DFT results

According to r2SCAN, AgAuAl$_2$Te$_4$ (I$\bar{4}$, #82) has a volume of the unit cell (Z = 2) of 485.4 Å³.
At the r2SCAN+rVV10 level, Si2CNF (Pca21) shows a volume of the unit cell (20 atoms) of 227.6 Å³.
According to PBEsol, Nb2MoRu (P4/mmm) has a unit-cell volume of 63.51 Å³ and a number of atoms in the cell of 4.
At the SevenNet-l3i5+D3(BJ) (machine-learned potential) level, Sb$_2$ScAlO$_6$ (R3m, #160) shows a conventional cell volume (hexagonal axes) of 390.5 Å³, a number of formula units Z of 3 and a volume per atom of 13.02 Å³.
According to r2SCAN, Mo$_2$Ru$_3$Al (Cmmm, #65) has a unit-cell volume (12 atoms) of 170.1 Å³.
At the PET-OMat-S (machine-learned potential) level, Ga$_2$Al$_2$N$_3$P (Pm, #6) shows a cell volume V of 106.5 Å³ and a number of formula units Z of 1.
At the HSE06 level, LiCl (P63mc) shows a unit cell volume of 82.26 Å³ and a number of formula units Z of 2.
At the r2SCAN+rVV10 level, ScTe$_3$ (P2$_1$/m, #11) shows a unit-cell volume (8 atoms) of 239.2 Å³ and a volume per atom of 29.90 Å³.